{"compound": "UNi2In", "space_group": "Fm-3m", "method": "r²SCAN", "largest spin magnetic moment in an atom-centered sphere [μ_B]": 1.93}
{"compound": "RbFeP2O7", "space_group": "P21/c", "method": "r2SCAN+U", "largest spin magnetic moment in an atom-centered sphere [μ_B]": 4.07, "average spin splitting within 1 eV below the valence band maximum [eV]": 0.016, "average spin splitting in the lowest 1 eV of unoccupied states [eV]": 0.00, "stabilization energy of the best altermagnetic state over the best competing magnetic state [meV per magnetic atom]": 0.0}
{"compound": "V₅Ge₃C", "space_group": "P6₃/mcm", "method": "r²SCAN", "largest spin magnetic moment in an atom-centered sphere [μ_B]": 0.87, "average spin splitting within 1 eV below the valence band maximum [eV]": 0.038, "average spin splitting in the lowest 1 eV of unoccupied states [eV]": 0.035}
{"compound": "InMnAgCl₆", "space_group": "P4₂nm", "method": "r2SCAN+U", "largest spin magnetic moment in an atom-centered sphere [μ_B]": 4.51, "stabilization energy of the best altermagnetic state over the best competing magnetic state [meV per magnetic atom]": -1.1}
{"compound": "MnAs₂Se₄", "space_group": "C2/m", "method": "r2SCAN+rVV10", "largest spin magnetic moment in an atom-centered sphere [μ_B]": 4.33}
{"compound": "BiIn2Se4", "space_group": "I4/m", "method": "r2SCAN+rVV10", "largest spin magnetic moment in an atom-centered sphere [μ_B]": 0.37}
{"compound": "NpCuRbSe₃", "space_group": "Cmcm", "method": "r2SCAN+rVV10", "largest spin magnetic moment in an atom-centered sphere [μ_B]": 3.06}
{"compound": "U₂Tl₂S₅", "space_group": "Cmce", "method": "r2SCAN+rVV10", "largest spin magnetic moment in an atom-centered sphere [μ_B]": 1.85, "stabilization energy of the best altermagnetic state over the best competing magnetic state [meV per magnetic atom]": -5.8}
{"compound": "Pu₃ScTl₄S₈", "space_group": "R-3m", "method": "r2SCAN+rVV10", "largest spin magnetic moment in an atom-centered sphere [μ_B]": 4.70}
{"compound": "MnZnBi₂O₆", "space_group": "P4mm", "method": "r2SCAN+U", "largest spin magnetic moment in an atom-centered sphere [μ_B]": 2.43}
{"compound": "V₂TiSb", "space_group": "Ama2", "method": "r²SCAN", "largest spin magnetic moment in an atom-centered sphere [μ_B]": 1.27, "stabilization energy of the best altermagnetic state over the best competing magnetic state [meV per magnetic atom]": -24}
{"compound": "MnMgGeO₄", "space_group": "Imma", "method": "r2SCAN+U", "largest spin magnetic moment in an atom-centered sphere [μ_B]": 4.17, "stabilization energy of the best altermagnetic state over the best competing magnetic state [meV per magnetic atom]": -3.8}
{"compound": "UPbNa₂Te₄", "space_group": "P2/m", "method": "r2SCAN+rVV10", "largest spin magnetic moment in an atom-centered sphere [μ_B]": 2.18}
{"compound": "PtNi₃V₂", "space_group": "Pmm2", "method": "r²SCAN", "largest spin magnetic moment in an atom-centered sphere [μ_B]": 0.35}
{"compound": "Fe₂Y₃Ge₄", "space_group": "C2/m", "method": "r²SCAN", "largest spin magnetic moment in an atom-centered sphere [μ_B]": 2.44}
{"compound": "Mg2NbCo5B2", "space_group": "P4/mbm", "method": "r²SCAN", "largest spin magnetic moment in an atom-centered sphere [μ_B]": 0.64, "stabilization energy of the best altermagnetic state over the best competing magnetic state [meV per magnetic atom]": -0.5}
{"compound": "InTiSc₂", "space_group": "Cmcm", "method": "r²SCAN", "largest spin magnetic moment in an atom-centered sphere [μ_B]": 1.74}
{"compound": "TiWP₃O₁₂", "space_group": "R3c", "method": "r2SCAN+U", "largest spin magnetic moment in an atom-centered sphere [μ_B]": 0.46, "average spin splitting within 1 eV below the valence band maximum [eV]": 0.000, "average spin splitting in the lowest 1 eV of unoccupied states [eV]": 0.007, "stabilization energy of the best altermagnetic state over the best competing magnetic state [meV per magnetic atom]": 0.2}
{"compound": "CrAcOSe₂", "space_group": "C2/m", "method": "r²SCAN", "largest spin magnetic moment in an atom-centered sphere [μ_B]": 2.99}
{"compound": "GdZnAsO", "space_group": "P4/nmm", "method": "r²SCAN", "largest spin magnetic moment in an atom-centered sphere [μ_B]": 6.85}
{"compound": "MnSn3Se4", "space_group": "Cmmm", "method": "r2SCAN+rVV10", "largest spin magnetic moment in an atom-centered sphere [μ_B]": 4.44}
{"compound": "ReLiNaCl₆", "space_group": "P-31c", "method": "r²SCAN", "largest spin magnetic moment in an atom-centered sphere [μ_B]": 1.83}
{"compound": "AuRhTi₂", "space_group": "P4/mmm", "method": "r²SCAN", "largest spin magnetic moment in an atom-centered sphere [μ_B]": 0.60}
{"compound": "RuMnTlO₆", "space_group": "P312", "method": "r²SCAN", "largest spin magnetic moment in an atom-centered sphere [μ_B]": 2.45}
{"compound": "PdNiTeO₆", "space_group": "P4₂nm", "method": "r2SCAN+U", "largest spin magnetic moment in an atom-centered sphere [μ_B]": 1.65, "stabilization energy of the best altermagnetic state over the best competing magnetic state [meV per magnetic atom]": -1.6}
{"compound": "La6Fe2Au", "space_group": "Immm", "method": "r²SCAN", "largest spin magnetic moment in an atom-centered sphere [μ_B]": 2.57}
{"compound": "Ir₃Co₃Ta₂", "space_group": "Pmmm", "method": "r²SCAN", "largest spin magnetic moment in an atom-centered sphere [μ_B]": 1.34}
{"compound": "FeOF", "space_group": "Pmmn", "experimental value": "FeOF (tetragonal, P42/mnm): ordered moment = 4.8 μB (for Fe, neutron diffraction)", "method": "r2SCAN+U+rVV10", "largest spin magnetic moment in an atom-centered sphere [μ_B]": 3.98}
{"compound": "HfCrCuS₄", "space_group": "Imma", "method": "r²SCAN", "largest spin magnetic moment in an atom-centered sphere [μ_B]": 2.76, "stabilization energy of the best altermagnetic state over the best competing magnetic state [meV per magnetic atom]": -28}
{"compound": "PtPd₉Cr₂", "space_group": "P4/mmm", "method": "r²SCAN", "largest spin magnetic moment in an atom-centered sphere [μ_B]": 3.31}
{"compound": "Pd₂YF₈", "space_group": "C2/m", "method": "r²SCAN", "largest spin magnetic moment in an atom-centered sphere [μ_B]": 0.30}
{"compound": "FeMo₂B₂", "space_group": "Immm", "method": "r²SCAN", "largest spin magnetic moment in an atom-centered sphere [μ_B]": 1.82}